DFT results

r2SCAN predicts that ThMn₂Fe₂P₁₂ (#12) has a magnetic moment of 2.00 μB/formula unit.
r2SCAN+U gives Li₃CoCr₃O₈ (#166) (remark: the magnetic order is undecided) a magnetic moment of 0.00 μB per formula unit.